## Zn2TeO5 in C2/c
r²SCAN, from the elastic constants results
polycrystalline longitudinal sound velocity: 5.83 km/s
vt (polycrystal): 2.70 km/s
ΘD (elastic): 397 K

## Y3InS6 in Pnnm
r²SCAN, from the elastic constants results
polycrystalline longitudinal sound velocity: 5.60 km/s
vt (polycrystal): 3.03 km/s
ΘD (elastic): 362 K